First-principles data

Cd2OSe [I-42d], Se_i defect by DFT-HSE06 (remark: further charges may be stable) → transition level (+4/+2) above Ev 0.04 eV, transition level (+4/+2) below Ec 0.79 eV, transition level (+2/0) above Ev 0.63 eV, transition level (+2/0) below Ec 0.21 eV
YScO3 [Ibca], O_i defect by r2SCAN with HSE06 band edges (remark: further charges may be stable) → transition level (0/−2) above Ev 2.11 eV, transition level (0/−2) below Ec 3.50 eV
Mg3NbO5 [C2/m] by DFT-r2SCAN → mean atomic volume 10.8 Å³ per atom
CoRu3 [P-6m2] by DFT-r2SCAN → bulk modulus B0 291 GPa
AuSnAs [P3m1] by DFT-PBEsol → C33 112.8 GPa, C44 52.41 GPa, isotropic Poisson ratio (VRH) 0.365, polycrystalline P-wave velocity 3.369 km/s, isotropic aggregate VS 1.554 km/s, θD^el 187.7 K
Rb2O2 [Immm] by an optimally tuned hybrid with spin-orbit coupling → calculated VBM–CBM gap 5.34 eV
AgSnF6 [P-1], at 300 K by DFT-r2SCAN → third-order force as a percentage of the second-order force for classical thermal displacements 21, percentage share of four-phonon interactions in the scattering of heat-conducting phonons 23, 100 × κC/(κP + κC) 12
(10-10) Zn2Ni3O8 surface [P6_3mc], terminated by 2 O, with Zn2NiO beneath, from the bulk band edges by DFT-HSE06 → surface ionization potential 8.40 eV